{"formula": "Mg2PbGePAs3", "sg": "P1", "xc": "TASK", "reciprocal of the direction-averaged inverse hole effective mass [m0]": 0.303}
{"formula": "PtPd2Rh2Fe4", "sg": "C2/m", "xc": "DFT (r2SCAN)", "plasma frequency ωp [eV]": 4.74, "root-mean-square Fermi velocity [×10⁵ m/s]": 4.42, "electrical resistivity times electron MFP [×10⁻¹⁶ Ω m²]": 12.9, "ωp,min [eV]": 4.16, "largest principal value of ωp [eV]": 5.32, "ρλ along the most favorable axis [×10⁻¹⁶ Ω m²]": 9.33}